DFT results

- lead bismuth oxyiodide (Cmcm, orthorhombic): optB86b-vdW unit cell volume (Z = 4) 450.4 Å³
- SnGe$_{11}$ (C222, orthorhombic): SevenNet-0 (machine-learned potential) unit cell volume (24 atoms) 594.9 Å³
- B$_2$NSb (Cmm2, orthorhombic): r²SCAN+D3(BJ) unit cell volume 124.5 Å³, number of atoms in the cell 8, volume per atom 15.57 Å³
- YBa$_5$O$_6$ (C2/m, monoclinic): MACE-MPA-0 (machine-learned potential) unit cell volume 499.9 Å³, number of formula units Z 2
- CaAsP2 (P-1): PET-OMAD-S (machine-learned potential) unit cell volume (Z = 2) 166.5 Å³
- bcc tungsten: DFT (r2SCAN) unit cell volume (2 atoms) 31.80 Å³
- Sc$_2$O$_2$Se (P-3m1, trigonal): SevenNet-l3i5 (machine-learned potential) unit cell volume (5 atoms) 73.98 Å³, volume per atom 14.80 Å³
- Al$_2$InPAs$_2$ (I-4m2, tetragonal): DFT (PBEsol) unit cell volume 283.6 Å³, number of formula units Z 2
- ZrHf$_2$GeO$_8$ (Cm, monoclinic): PET-OMAD-S (machine-learned potential) unit cell volume (Z = 2) 259.5 Å³
- Ag$_7$Ni (I4/mmm, tetragonal): hybrid DFT (HSE06) unit cell volume 267.9 Å³, number of formula units Z 2
- La$_2$ZnP$_2$Te (P-6m2, hexagonal): optB88-vdW unit cell volume (Z = 1) 202.1 Å³
- TiNb5Co8Ag2 (P2/m): PET-OMat-S (machine-learned potential) unit cell volume 225.9 Å³, number of atoms in the cell 16
- ordered Hg$_{0.25}$Cd$_{0.75}$O (I-42m, tetragonal): r²SCANh unit cell volume (16 atoms) 264.0 Å³
- Pd$_8$V$_2$Ta (C2/m, monoclinic): DFT (r2SCAN) unit cell volume 327.1 Å³, number of formula units Z 2
- ordered Al$_{0.625}$In$_{0.125}$Ga$_{0.25}$P$_{0.75}$As$_{0.25}$ (P1, triclinic): GFN1-xTB (tight binding) unit cell volume 356.1 Å³, number of atoms in the cell 16
- Fe5GeB2 (I4/mcm): DFT (r2SCAN) unit cell volume (32 atoms) 328.3 Å³
- Cr$_2$CuSe$_3$Br (Ima2, orthorhombic): DFT (r2SCAN) unit cell volume (Z = 4) 583.2 Å³
- corundum-type indium(III) sulfide: PET-MAD-S 1.6+D3(BJ) (machine-learned potential) unit cell volume (hexagonal axes) 658.2 Å³, number of formula units Z 6
- ZrBa$_2$Li$_2$Se$_4$S (Cm, monoclinic): DFT (r2SCAN) unit cell volume (20 atoms) 520.4 Å³, volume per atom 26.02 Å³
- SnGa$_{16}$Mg$_7$Te$_{16}$Se$_{16}$ (C2, monoclinic): HSEsol unit cell volume (Z = 2) 3181 Å³
- AlInZr$_2$C (P4/mmm, tetragonal): DFT (r2SCAN) unit cell volume (5 atoms) 86.94 Å³, volume per atom 17.39 Å³
- Ni$_2$PdPtGe$_4$ (Pm, monoclinic): DFT (PBEsol) unit cell volume 117.3 Å³, number of formula units Z 1
- ordered Rb$_{0.75}$Na$_{0.25}$F (R-3m, rhombohedral): DFT (r2SCAN) unit cell volume (hexagonal axes, 24 atoms) 468.7 Å³
- MoTiN (P4/nmm, tetragonal): DFT (r2SCAN) unit cell volume (Z = 2) 70.74 Å³, volume per atom 11.79 Å³
- high-pressure spodumene (AlLiSi$_2$O$_6$): DFT (r2SCAN) unit cell volume 386.0 Å³, number of atoms in the cell 40
- L10 CoPt (P4/mmm, tetragonal): MACE-MPA-0 (machine-learned potential) (remark: not the ground state) unit cell volume (Z = 1) 27.05 Å³
- GaB$_5$N$_5$As (P3m1, trigonal): r²SCAN+rVV10 unit cell volume 113.5 Å³, number of formula units Z 1
- platinum monoboride (P-6m2, hexagonal): DFT (PBE) unit cell volume (Z = 1) 23.58 Å³
- Mn6VSi11O30 (P1): r²SCAN+U unit cell volume 470.9 Å³, number of formula units Z 1
- CdCa$_3$F$_8$ (Cmmm, orthorhombic): PET-MAD-S 1.6 (machine-learned potential) unit cell volume 320.8 Å³, number of atoms in the cell 24
- Cd2TeSe (I-42d): hybrid DFT (HSE06) unit cell volume 511.8 Å³, number of formula units Z 4
- CuCeO$_3$ (R-3c, rhombohedral): DFT (r2SCAN) unit cell volume (hexagonal axes, Z = 6) 342.7 Å³